DFT results

stannite Cu$_{2}$MnSnS$_{4}$ by r²SCAN => E above hull 8 meV atom⁻¹, atomisation energy per atom 3.87 eV per atom, density 4.38 g cm⁻³, energy of formation including the spin-orbit interaction -0.602 eV per atom [measured: density 4.38 g/cm³ (tetragonal)]
trigonal NaGa$_{3}$N$_{3}$H (space group P3m1), (11-20) surface by r²SCAN => surface ionization potential 3.67 eV
BaMnB2O5 (space group P21/c) by r²SCAN+U shifted to the HSE06 gap => static index of refraction (electronic only) 1.71, high-frequency dielectric constant ε$_{∞}$ 2.93, refractive index at 589 nm 1.73, long-wavelength birefringence 0.040, birefringence at 589 nm 0.041, Abbe value 54
CaNiBN (space group P4/nmm) by r²SCAN => lowest zone-center optical phonon frequency (negative if imaginary) 143.9 cm-1
tetragonal CaRh$_{4}$As$_{3}$ (space group P4/mmm) by r²SCAN => real part ε$_{1}$ of the complex permittivity for 633 nm light 1.7, imaginary part of the dielectric constant at a wavelength of 633 nm 24
rhombohedral In$_{4}$NAs$_{2}$Sb (space group R3m) by HSE => mean atomic volume 26.5 Å³/atom
tetragonal GaCrSnO$_{6}$ (space group P4$_{2}$nm), T = 600 K by r²SCAN+U => median mean free path of heat-carrying phonons 4.6 nm, median group speed of heat-conducting phonon modes 3.6 km/s, median lifetime of the phonons responsible for heat conduction 1.5 ps
CuMg14NiO16 (space group P4/mmm) by r²SCAN+U => compression modulus 170 GPa
Sb2CNH3F14 (space group P21/m) by r²SCAN+rVV10 => C-site V$_{zz}$ -1.07 ×10²¹ V/m², EFG asymmetry (C) 0.11, N-site V$_{zz}$ 2.54 ×10²¹ V/m², EFG asymmetry (N) 0.19, magnitude of the N quadrupole coupling constant 1.25 MHz, highest nuclear quadrupole resonance frequency of nitrogen 1.00 MHz
tetragonal Cs$_{2}$SnCl$_{2}$I$_{2}$ (space group I4/mmm) by HSE => mean atomic volume 43.9 Å³/atom
orthorhombic La$_{3}$Pt$_{4}$Sn$_{4}$ (space group Immm) by r²SCAN => absorptive part of the interband relative permittivity at 0.5 eV 60, absorptive part of the interband relative permittivity at 0.75 eV 35, absorptive part of the interband relative permittivity at 1 eV 22, absorptive part of the interband relative permittivity at 1.25 eV 28, absorptive part of the interband relative permittivity at 1.5 eV 24, absorptive part of the interband relative permittivity at 2 eV 19
Sr3(BO3)P (space group P63/mmc), P on B's site, in the growth that favours it most by r²SCAN with HSE06 band edges (remark: further charges may be stable) => E$_{form}$ (E$_{F}$ at midgap) 0.69 eV
monoclinic Cs$_{3}$PO$_{3}$S (space group P2$_{1}$/m) by r²SCAN => C11 36.2 GPa, C12 13.2 GPa, C13 19.8 GPa, C22 48.4 GPa, C23 20.2 GPa, C33 51.7 GPa
delta-HfN, migration of the N vacancy, path: the easiest by r²SCAN on a learned potential's paths => migration barrier E$_{m}$ 3.30 eV
cubic NiCuBi (space group Fm-3m) by r²SCAN+rVV10 => signed distance to the hull of all other phases (positive above) 72 meV atom⁻¹, D(E$_{F}$) 0.56 per eV per atom
Fr(O2)4 (space group Immm) by r²SCAN => electron band mass 3.80 m0